r2SCAN gives NbMn2Ni9 (P4/mmm) a ⟨V_Bader⟩(Nb) of 12.0 Å3, a ⟨V_Bader⟩(Mn) of 10.2 Å3 and a ⟨V_Bader⟩(Ni) of 11.8 Å3.